Computed values

When MgH2 (magnesium hydride) in Pa-3 is calculated with harmonic phonons in HSE06 (as a correction to r²SCAN's), the HSE06 frequency of the softest zone-centre optic mode (negative when imaginary) is 150 1/cm, the ω_max(Γ) (HSE06, no LO-TO splitting) is 1333 1/cm, the lowest HSE06 phonon frequency among modes that double the primitive cell (negative if imaginary) is 124 1/cm, the frequency of the most unstable phonon mode in HSE06 (negative, or 0 if all modes are stable) is 0 1/cm, the highest HSE06 phonon frequency is 1358 1/cm and the first moment of the normalized HSE06 phonon DOS is 740 1/cm.